Calculated properties

| Crystal | Space group | Theory | Result |
|---|---|---|---|
| cubic NbFe<sub>4</sub>Pd | F-43m | rev-vdW-DF2 | volume of the conventional unit cell (Z = 4) 300.8 Å³; volume per atom 12.53 Å³ |
| rhombohedral Zr<sub>8</sub>C<sub>4</sub>N | R-3m | HSE06 | cell volume V (hexagonal axes) 609.5 Å³; number of atoms in the cell 39 |
| rhombohedral Cs<sub>2</sub>HfBr<sub>6</sub> | R-3m | r2SCAN | conventional cell volume (hexagonal axes) 990.6 Å³; number of formula units Z 3; volume per atom 36.69 Å³ |
| tetragonal TaNbCrRu | P4mm | r2SCAN | volume of the conventional unit cell 60.64 Å³; number of formula units Z 1 |
| trigonal Be(OH)<sub>2</sub> | P3<sub>1</sub> | r2SCAN | volume of the unit cell (15 atoms) 107.0 Å³; volume per atom 7.130 Å³ |
| monoclinic Ir<sub>4</sub>Co<sub>4</sub>Si<sub>3</sub>Ge | Pm | PET-OMat-S (machine-learned potential) | volume of the conventional unit cell 151.1 Å³; number of atoms in the cell 12; volume per atom 12.60 Å³ |
| orthorhombic Co<sub>2</sub>WN<sub>3</sub> | Cmc2<sub>1</sub> | r2SCAN | volume of the conventional unit cell 271.4 Å³; number of formula units Z 4 |
| hexagonal La<sub>5</sub>Pb<sub>3</sub>C | P6<sub>3</sub>/mcm | r2SCAN | cell volume 560.9 Å³; number of formula units Z 2; volume per atom 31.16 Å³ |
| monoclinic SO<sub>2</sub> | P2<sub>1</sub> | r²SCAN+D3(BJ) | unit-cell volume (Z = 2) 103.9 Å³ |
| cubic MgY<sub>2</sub>Zn | Fm-3m | optB86b-vdW | unit cell volume 388.0 Å³; number of formula units Z 4; volume per atom 24.25 Å³ |
| tetragonal FeNiRh<sub>6</sub> | P4/mmm | r2SCAN | unit cell volume (8 atoms) 106.6 Å³ |
| tetragonal VNb<sub>2</sub>CN<sub>2</sub> | I4/mmm | PBEsol | conventional cell volume 121.4 Å³; number of formula units Z 2; volume per atom 10.11 Å³ |